DFT results

When Zr2GeTe in R3m, No. 160 is calculated with DFT (r2SCAN), the cell volume (hexagonal axes, 12 atoms) is 272.2 Å³. We ran DFT (r2SCAN) on BaCu3NbO5 in C2/m, No. 12 and found that its cell volume (Z = 4) is 572.8 Å³ and its volume per atom is 14.32 Å³. We ran DFT (r2SCAN) on Na3As in P63/mmc and found that its cell volume is 197.4 Å³ and its number of atoms in the cell is 8. When Mg6Ni3Fe2O12 in C2/m is calculated with r²SCAN+U, the cell volume is 441.6 Å³ and the number of atoms in the cell is 46.